Calculations on a-Zr-Al-O (cation ratio Zr:Al = 53:47) with r²SCAN+rVV10 (remark: a learned potential made the glass; this method failed its lab check; its conductivities tend to be low) yield a kAF (T = 600 K) of 1.34 W m⁻¹ K⁻¹.
Calculations on a-Ta-Bi-O (cation ratio Ta:Bi = 71:29) with r²SCAN+rVV10 (remark: a learned potential made the glass; this method failed its lab check; its conductivities tend to be low) yield a kAF (T = 100 K) of 0.325 W m⁻¹ K⁻¹, a kAF (T = 150 K) of 0.437 W m⁻¹ K⁻¹, a kAF (T = 200 K) of 0.522 W m⁻¹ K⁻¹, a kAF (T = 250 K) of 0.584 W m⁻¹ K⁻¹, a kAF (T = 400 K) of 0.688 W m⁻¹ K⁻¹ and a kAF (T = 500 K) of 0.722 W m⁻¹ K⁻¹.
With r²SCAN+rVV10, we obtain for a-B:H (25 at.% H, 1.286 g/cm3) (remark: a learned potential made the glass; this method failed its lab check; its conductivities tend to be low) a kAF (T = 600 K) of 0.636 W m⁻¹ K⁻¹.
Calculations on a-IGZO (In:Ga:Zn = 56:24:20) with r²SCAN+rVV10 (remark: a learned potential made the glass; this method failed its lab check; its conductivities tend to be low) yield a kAF (T = 600 K) of 0.875 W m⁻¹ K⁻¹.
Calculations on amorphous La/Si-doped HfO2 (19 cation % La and 5 cation % Si) with r²SCAN+rVV10 (remark: a learned potential made the glass; this method failed its lab check; its conductivities tend to be low) yield a kAF (T = 100 K) of 0.412 W m⁻¹ K⁻¹, a kAF (T = 150 K) of 0.561 W m⁻¹ K⁻¹, a kAF (T = 200 K) of 0.671 W m⁻¹ K⁻¹, a kAF (T = 250 K) of 0.750 W m⁻¹ K⁻¹, a kAF (T = 400 K) of 0.875 W m⁻¹ K⁻¹ and a kAF (T = 500 K) of 0.913 W m⁻¹ K⁻¹.
Calculations on a-Hf-Nb-Si-O (cation ratio Hf:Nb:Si = 61:34:5) with r²SCAN+rVV10 (remark: a learned potential made the glass; this method failed its lab check; its conductivities tend to be low) yield a kAF (T = 100 K) of 0.370 W m⁻¹ K⁻¹, a kAF (T = 150 K) of 0.509 W m⁻¹ K⁻¹, a kAF (T = 200 K) of 0.615 W m⁻¹ K⁻¹, a kAF (T = 250 K) of 0.694 W m⁻¹ K⁻¹, a kAF (T = 400 K) of 0.829 W m⁻¹ K⁻¹ and a kAF (T = 500 K) of 0.872 W m⁻¹ K⁻¹.
With r²SCAN+rVV10, we obtain for amorphous silicon-boron-nitrogen-oxygen (30 at.% Si, 42 at.% B, 19 at.% N and 9 at.% O, 2.638 g/cm3) (remark: a learned potential made the glass; this method failed its lab check; its conductivities tend to be low) a kAF (T = 100 K) of 0.443 W m⁻¹ K⁻¹, a kAF (T = 150 K) of 0.669 W m⁻¹ K⁻¹, a kAF (T = 200 K) of 0.829 W m⁻¹ K⁻¹, a kAF (T = 250 K) of 0.941 W m⁻¹ K⁻¹, a kAF (T = 400 K) of 1.12 W m⁻¹ K⁻¹ and a kAF (T = 500 K) of 1.17 W m⁻¹ K⁻¹.